Calculated properties

| crystal | symmetry | functional | remark | result |
|---|---|---|---|---|
| B<sub>6</sub>Eu<sub>3</sub>Rh<sub>8</sub> | Fmmm | DFT (r2SCAN) | - | magnetic moment 20.29 μB/formula unit |
| CdMn4Se4Te | Cm | HISS | not the ground state | net magnetic moment 20.0 μB per formula unit |
| CaF<sub>8</sub>Sb<sub>2</sub> | C2/m | r2SCAN+rVV10 | - | total magnetic moment per formula unit 0.00 μB |
| CrFe2B3 | Amm2 | DFT (PBEsol) | another spin order may be lower | net magnetic moment 3.43 μB per formula unit |
| Be<sub>2</sub>W<sub>3</sub> | P4/mbm | DFT (r2SCAN) | - | net magnetic moment 0.00 μB/formula unit |
| VSiO(PO4)2 | P4/ncc | r2SCAN+U | the magnetic order is undecided | total spin moment per formula unit 0.00 μB |
| CaTe<sub>4</sub>Y<sub>2</sub> | P2/m | DFT (r2SCAN) | - | magnetic moment per formula unit 0.00 μB |
| Co<sub>2</sub>K<sub>2</sub>O<sub>5</sub>Rb<sub>4</sub> | C2/m | DFT (r2SCAN) | - | magnetic moment per formula unit 0.00 μB |
| CaMn<sub>2</sub>P<sub>2</sub> | P-3m1 | PBEsol+U+SOC | other calculations of this phase find no net moment | magnetic moment 3.33 μB/formula unit |
| AlCLi | P6<sub>3</sub>mc | HSE06+D3 | - | net moment per formula unit 0.00 μB |
| Cl<sub>3</sub>LiRa | I4/mcm | DFT (r2SCAN) | - | net magnetic moment 0.00 μB per formula unit |
| Ag40AlSb7S32 | Cm | r2SCANh | - | total spin moment per formula unit 0.00 μB |
| SrAc2O4 | I-42d | DFT (r2SCAN) | - | total magnetic moment 0.00 μB per formula unit |
| Ni<sub>2</sub>Zn | C2/m | DFT (r2SCAN) | - | net moment per formula unit 0.55 μB |
| RbOsCl6 | R-3 | hybrid DFT (HSE06) | - | net magnetisation 0.00 μB per formula unit |
| GaInK<sub>2</sub>O<sub>4</sub> | I-4 | DFT (r2SCAN) | - | net magnetisation 0.00 μB per formula unit |
| Mn<sub>3</sub>Pd<sub>5</sub>Pt<sub>2</sub> | P4/mmm | DFT (r2SCAN) | another spin order may be lower | total magnetic moment per formula unit 14.24 μB |
| Mn2NiZnC | P4/mmm | SCAN | other calculations of this phase find no net moment | M<sub>tot</sub> per f.u. 6.68 μB |
| ErHg<sub>4</sub>Zr<sub>3</sub> | Im-3m | DFT (r2SCAN) | 4f moments left out | net magnetisation 0.00 μB per formula unit |
| CoO<sub>6</sub>PSb | I4<sub>1</sub>/amd | r2SCAN+U+rVV10 | - | net magnetic moment 0.00 μB/formula unit |
| Co<sub>2</sub>IrNi | P-6m2 | DFT-LDA | another spin order may be lower | magnetic moment 4.33 μB per formula unit |
| F<sub>3</sub>H<sub>2</sub>P | P1 | r2SCAN+D4 | - | magnetic moment per formula unit 0.00 μB |
| Ba5B18 | P4/mmm | r2SCAN+rVV10 | - | total magnetic moment 0.00 μB per formula unit |
| tetragonal Heusler GaMnPt<sub>2</sub> | - | DFT (PBE) | - | magnetic moment per formula unit 0.00 μB |
| MnO<sub>6</sub>TeTl<sub>2</sub> | P-31c | DFT (r2SCAN) | - | net magnetic moment 0.00 μB/formula unit |
| CrMnRuSb | F-43m | PBEsol+SOC | doubtful | magnetic moment 2.00 μB per formula unit |
| AgNpO<sub>4</sub> | Cmmm | DFT (r2SCAN) | - | net moment 0.00 μB/formula unit |
| Be<sub>2</sub>Li<sub>2</sub>Se<sub>3</sub> | R-3m | HSE06+D3 | - | magnetic moment 0.00 μB per formula unit |
| GaN<sub>2</sub>Ta | P6<sub>3</sub>/mmc | DFT (r2SCAN) | - | total magnetic moment 0.00 μB per formula unit |
| Fe<sub>2</sub>Mn<sub>2</sub>Ni | Fmm2 | DFT-LDA | another spin order may be lower | magnetic moment per formula unit 6.33 μB |
| LiFe2TcO6 | P1 | r2SCAN+U | - | net moment 2.0 μB/formula unit |
| PbCrReO6 | P312 | r2SCAN+U | - | total spin moment 0.00 μB per formula unit |